Computed values

When Ni3Cl5Br (Cm) is calculated with GGA-PBEsol (remark: another spin order may be lower), the net magnetic moment is 6.00 μB per formula unit.

When cubic perovskite potassium cobalt trifluoride is calculated with rev-vdW-DF2 (remark: in its own antiferromagnetic order), the total magnetic moment is 0.00 μB/formula unit.

We ran HSEsol on KCuSn2Te3 (P63mc, #186) and found that its magnetic moment per formula unit is 0.00 μB.

When NiInF6 (P-1, #2) is calculated with r2SCAN+U (remark: the magnetic order is undecided), the net moment per formula unit is 1.00 μB.

We ran r2SCAN+U+rVV10 on Cu2NpI6 (C2/m, #12) and found that its magnetic moment per formula unit is 3.03 μB.

We ran GGA-PBEsol on Fe3Ir2Ni5 (P3m1, #156) (remark: another spin order may be lower) and found that its magnetic moment is 9.21 μB/formula unit.

When Mn3Ga2Al (Cmmm, #65) is calculated with GAM (remark: other calculations of this phase find no net moment), the magnetic moment is 8.78 μB per formula unit.

When RuSbTe4 (Pca21, #29) is calculated with r2SCAN+rVV10, the total magnetic moment is 0.00 μB/formula unit.

We ran r²SCAN on BaFe2P4 (I4/mmm, #139) (remark: the magnetic order is undecided) and found that its total spin moment is 0.00 μB per formula unit.

We ran r2SCAN+U on K2Cu(SeO3)2 (C2/m) and found that its total spin moment is 0.00 μB/formula unit.

When WBSe3 (P3m1, #156) is calculated with r2SCAN+rVV10, the magnetic moment per formula unit is 0.00 μB.

When Sc3HfTa2N6 (Cmcm) is calculated with r²SCAN, the magnetic moment per formula unit is 0.00 μB.

When Hf3Ru3SnAs2 (P-62m, #189) is calculated with r²SCAN, the magnetic moment is 0.00 μB/formula unit.

We ran r2SCAN+U on CuCoF3 (R-3c, #167) and found that its magnetic moment is 0.00 μB/formula unit.

When Bi2CuO4 (copper bismuthate) (P4/ncc, #130) is calculated with r²SCAN, the magnetic moment is 0.00 μB/formula unit.

We ran r²SCAN on V5CrSi2 (P-4m2, #115) and found that its net moment is 0.00 μB per formula unit.

When Li2CuW2O8 (P-1, #2) is calculated with GGA-PBE, the magnetic moment is 0.00 μB per formula unit.

We ran GGA-PBE on cotunnite-type SrCl2 (Pnma) and found that its total magnetic moment is 0.00 μB per formula unit.

We ran r²SCAN on LiNO3 (lithium nitrate) (P6122, #178) and found that its total spin moment per formula unit is 0.00 μB.

We ran GGA-PBEsol on AuCoCl3 (Cmc21, #36) (remark: another spin order may be lower) and found that its magnetic moment is 3.0 μB/formula unit.

We ran PBE+U on Na5NiO4 (Pmn21, #31) and found that its magnetic moment is 0.00 μB per formula unit.

We ran PBE+U on CdZn3Ni8O16 (P-4m2, #115) (remark: another spin order may be lower) and found that its net magnetic moment per formula unit is 8.01 μB.

When Hf2FeNi (Fm-3m) is calculated with r²SCAN, the magnetic moment per formula unit is 1.45 μB.

When Cs2Pt (P63/mmc) is calculated with GGA-PBE, the total magnetic moment is 0.00 μB per formula unit.

When monoclinic tungsten violet oxide is calculated with GGA-PBE, the net magnetic moment is 0.00 μB/formula unit.

When Mg2CdF6 (P42/mnm, #136) is calculated with r²SCAN, the magnetic moment is 0.00 μB per formula unit.

We ran B3LYP on LuAg16Al8B7S32 (I-4, #82) and found that its net magnetic moment is 0.00 μB/formula unit.

When La4Al3O10 (I4/mmm, #139) is calculated with r²SCAN, the total magnetic moment is 0.00 μB/formula unit.

We ran r2SCAN+rVV10 on Rb3NaO2 (Ibam, #72) and found that its net magnetic moment is 0.00 μB/formula unit.

When Fe7Sn (I4/mmm) is calculated with HSE (remark: another spin order may be lower), the total spin moment is 20.00 μB per formula unit.

We ran HSE on La2TiGaO6 (P4/mmm, #123) (remark: another spin order may be lower) and found that its magnetic moment is 0.94 μB per formula unit.

When CeCuSi (P63/mmc) is calculated with r²SCAN, the total spin moment per formula unit is 1.05 μB.